First-principles data

Crystal	Space group	Functional	Remark	Result
B6As	R-3m	DFT (r2SCAN)	-	Vzz at the As nucleus 19.6 ×10²¹ V/m²; asymmetry parameter of the electric field gradient at As 0.00; As quadrupolar coupling constant CQ (absolute value) 147 MHz; highest ν_NQR(As) 73.6 MHz
trigonal Bi2Ca2Ba	P-3m1, #164	r2SCAN + SOC	The undoped crystal's own electrons and holes change the coefficient by 10 μV/K or more up to 10¹⁸ per cm³ at 900 K, and the second set's often at heavier doping and lower temperature too. Those values hang on the gap, and on giving electrons and holes the same relaxation time. r2SCAN usually makes a gap too narrow. HSE06 gives these bands a gap of 1.18 eV	ratio of a-axis electrical conductivity to relaxation time at 600 K without doping 0.00029 ×10¹⁸ per Ω m s; ratio of a-axis electrical conductivity to relaxation time at 900 K without doping 0.019 ×10¹⁸ per Ω m s; undoped conductivity σ along lattice vector c divided by scattering time τ at 600 K 0.00022 ×10¹⁸ per Ω m s; undoped conductivity σ along lattice vector c divided by scattering time τ at 900 K 0.012 ×10¹⁸ per Ω m s
Zr3AsSe3	I4132	DFT (r2SCAN)	-	C11 182 GPa; C12 20.3 GPa; C44 35.4 GPa
amorphous zirconium magnesium oxide (Mg/(Zr+Mg) = 0.31)	-	r2SCAN+rVV10	a learned potential made the glass	specific heat capacity in the harmonic approximation at 100 K 0.189 J g⁻¹ K⁻¹; specific heat capacity in the harmonic approximation at 150 K 0.309 J g⁻¹ K⁻¹; specific heat capacity in the harmonic approximation at 200 K 0.402 J g⁻¹ K⁻¹; specific heat capacity in the harmonic approximation at 250 K 0.471 J g⁻¹ K⁻¹; specific heat capacity in the harmonic approximation at room temperature 0.520 J g⁻¹ K⁻¹; specific heat capacity in the harmonic approximation at 400 K 0.581 J g⁻¹ K⁻¹